Crystal & Space group & Method & Result \\
\hline
NaYGe2Br8 & P-1 & r2SCAN+rVV10 & m*h (20° off [1−10]) 0.52 m0; hole effective mass mh* at 27° from [100] 2.1 m0; hole band mass in a direction inclined at 16° to [001] 5.2 m0 \\
Na2Cd2OsO6 & C2/m & DFT (r2SCAN) & hole effective mass along the b axis 0.70 m0; effective hole mass parallel to a 0.71 m0; hole effective mass perpendicular to the ab plane 22 m0 \\
indium phosphate & Pnma & DFT (r2SCAN) & hole effective mass along the c axis 1.2 m0; hole effective mass along the b axis 2.9 m0; effective hole mass parallel to a 6.6 m0 \\
ZnV3O(PO4)3 & P2_1/m & r2SCAN+U & hole effective mass along the b axis 2.1 m0; effective mass of holes in the [101] direction 39 m0 \\
Ca3Al2O6 & I4/mmm & DFT (r2SCAN) & m* of holes parallel to the (001) plane 0.72 m0 \\
AlSnO3 & P-31m & DFT (r2SCAN) & m* of holes parallel to the (001) plane 2.0 m0; hole effective mass along the c axis 0.27 m0 \\
WMo3Se2S6 & P-6m2 & r2SCAN+rVV10 & m* of holes parallel to the (001) plane 0.66 m0; hole effective mass along the c axis 4.1 m0 \\
CsCaNpBr6 & P-31c & r2SCAN+rVV10 & m* of holes parallel to the (001) plane 38 m0 \\
Cs3KHg2Cl8 & P-3m1 & r2SCAN+rVV10 & m* of holes parallel to the (001) plane 2.9 m0; hole effective mass along the c axis 12 m0 \\
Li2TlYBr6 & R3 & r2SCAN+rVV10 & m* of holes parallel to the (001) plane 2.5 m0; hole effective mass along the c axis 7.4 m0 \\
BaAg2SiSe2S2 & C2 & r2SCAN+rVV10 & hole effective mass at 13 degrees from the direction perpendicular to the bc plane 0.71 m0; hole effective mass perpendicular to that direction 0.42 m0 \\
Cs4AgBr2Cl & P2/m & r2SCAN+rVV10 & hole effective mass along the b axis 1.2 m0; m*h (2° off [10−1]) 9.4 m0 \\
Mg2TaN3 & Cmc21 & DFT (r2SCAN) & hole effective mass along the c axis 0.86 m0; hole effective mass along the b axis 3.1 m0; effective hole mass parallel to a 5.5 m0 \\
C2H6O2N4 & P21/c & r2SCAN+rVV10 & m*h (8° off [101]) 4.0 m0; hole effective mass along the b axis 6.1 m0; hole effective mass mh* at 25° from [100] 20 m0 \\
C28H20Cl6N4 & P-1 & r2SCAN+rVV10 & effective hole mass parallel to a 0.44 m0 \\
C16H13N3O4 & P-1 & r2SCAN+rVV10 & hole effective mass mh* at 4° from [100] 3.1 m0; effective hole mass along a direction 10 degrees from the crystallographic b axis 9.6 m0 \\
C5H5ClN4 & Cmce & r2SCAN+rVV10 & effective hole mass parallel to a 0.99 m0; hole effective mass along the c axis 17 m0; hole effective mass along the b axis 18 m0 \\
Tl2YNpO8 & Cmmm & DFT (r2SCAN) & effective hole mass parallel to a 0.45 m0; hole effective mass along the c axis 1.7 m0; hole effective mass along the b axis 8.5 m0 \\
beta-RbMnCl3·2H2O & - & r2SCAN+U & m*h (7° off [011]) 18 m0; m*h (16° off [110]) 31 m0 \\
MnSn4Se5 & I4 & r2SCAN+rVV10 & m* of holes parallel to the (001) plane 0.29 m0; hole effective mass along the c axis 0.24 m0 \\
GdTbO2Se & P3m1 & DFT (r2SCAN) & m* of holes parallel to the (001) plane 0.60 m0; hole effective mass along the c axis 4.2 m0 \\
ZnCrPuO6 & P-31c & DFT (r2SCAN) & m* of holes parallel to the (001) plane 2.7 m0; hole effective mass along the c axis 13 m0 \\
ScCrNbO6 & P-31c & r2SCAN+U & m* of holes parallel to the (001) plane 11 m0; hole effective mass along the c axis 5.4 m0 \\
Li3Sc3USe8 & R-3m & DFT (r2SCAN) & m* of holes parallel to the (001) plane 0.61 m0 \\
TlPdPS4 & I4/mcm & r2SCAN+rVV10 & m* of holes parallel to the (001) plane 0.54 m0; hole effective mass along the c axis 1.4 m0 \\
AgRuF6 & P-31c & DFT (r2SCAN) & m* of holes parallel to the (001) plane 18 m0; hole effective mass along the c axis 14 m0 \\
HgVCl2 & P-3m1 & r2SCAN+U+rVV10 & m* of holes parallel to the (001) plane 0.47 m0; hole effective mass along the c axis 14 m0 \\
Tl3LaTb2Te6 & C2/m & r2SCAN+rVV10 & hole effective mass perpendicular to the ab plane 0.19 m0; hole effective mass along the b axis 0.29 m0; effective hole mass parallel to a 0.29 m0 \\
NaZn2(SeO3)2(OH) & Pnma & DFT (r2SCAN) & hole effective mass along the c axis 3.7 m0; hole effective mass along the b axis 4.4 m0; effective hole mass parallel to a 6.5 m0 \\
Rb7O2BrCl2 & Imm2 & r2SCAN+rVV10 & effective hole mass parallel to a 3.2 m0; hole effective mass along the c axis 3.6 m0 \\
K2LiCdCl5 & Cmc2_1 & r2SCAN+rVV10 & effective hole mass parallel to a 1.6 m0; hole effective mass along the c axis 24 m0 \\
C12H6Cl2N4O5 & P-1 & r2SCAN+rVV10 & m*h (13° off [1−10]) 3.0 m0; hole mass 18° off the ab-plane normal 10 m0 \\